Th3SnN in Pm-3m; r2SCAN; cell volume V (Z = 1) 124.4 Å³; volume per atom 24.88 Å³
Li2ThSnSe4 in P2/m; PET-OMat-S+D3(BJ) (machine-learned potential); volume of the unit cell 190.0 Å³; number of formula units Z 1; volume per atom 23.75 Å³
CsRbIrF6 in P312, No. 149; r2SCAN; unit cell volume (9 atoms) 208.3 Å³
KNbSe3 in Pm-3m, No. 221; r2SCAN; unit cell volume (5 atoms) 132.4 Å³
Cu6Si in R-3m, No. 166; PBEsol; cell volume (hexagonal axes, Z = 3) 241.9 Å³; volume per atom 11.52 Å³
Ba2MnNiO6 in P4/mmm, No. 123; PBE; cell volume (10 atoms) 124.5 Å³
CuAu7 in C2/m, No. 12; r2SCAN; unit cell volume 273.1 Å³; number of formula units Z 2
ZrCl2 (zirconium dichloride) in Fm-3m, No. 225; PET-OMat-S (machine-learned potential); volume of the unit cell (Z = 4) 264.7 Å³